Calculated properties

| Compound | Space group | Case | Theory | Result |
|---|---|---|---|---|
| CuNb3O8 | P-1 | temperature: 300 | Boltzmann equation in r2SCAN | orientation-averaged phonon thermal conductivity at 300 K from r²SCAN Boltzmann transport calculations 5.70 W m⁻¹ K⁻¹; lattice thermal conductivity along the least conductive direction at 300 K (r2SCAN) 2.63 W m⁻¹ K⁻¹; ratio of the largest to the smallest principal lattice thermal conductivity at 300 K calculated with r2SCAN 3; Wigner coherence term as a fraction of the total lattice thermal conductivity at 300 K (r2SCAN, Boltzmann transport) 10.30 % |
| Zn3BeS4 | I-42m, No. 121 | temperature: 300 | Boltzmann equation in r2SCAN+rVV10 | orientation-averaged phonon thermal conductivity at 300 K from r²SCAN Boltzmann transport calculations 19.45 W m⁻¹ K⁻¹; minimum over directions of the lattice thermal conductivity κ_l at 300 K from r2SCAN Boltzmann transport 19.32 W m⁻¹ K⁻¹; max/min LTC anisotropy at 300 K (DFT-r2SCAN + BTE) 1.02; mean ratio of phonon line width to phonon frequency at 300 K (DFT-BTE, r2SCAN) 0.73 %; Wigner coherence term as a fraction of the total lattice thermal conductivity at 300 K (r2SCAN, Boltzmann transport) 0.63 % |
| hafnium zirconate (HfZrO4) | Cmmm, No. 65 | temperature: 300, grain: 20 | Boltzmann equation in r2SCAN | orientation-averaged phonon thermal conductivity at 300 K from r²SCAN Boltzmann transport calculations 19.63 W m⁻¹ K⁻¹; minimum over directions of the lattice thermal conductivity κ_l at 300 K from r2SCAN Boltzmann transport 14.77 W m⁻¹ K⁻¹; max/min LTC anisotropy at 300 K (DFT-r2SCAN + BTE) 1.86; mean ratio of phonon line width to phonon frequency at 300 K (DFT-BTE, r2SCAN) 1.74 %; Wigner coherence term as a fraction of the total lattice thermal conductivity at 300 K (r2SCAN, Boltzmann transport) 1.48 %; average lattice thermal conductivity at 300 K for a grain size of 20 nm (r2SCAN) 7.6 W m⁻¹ K⁻¹ |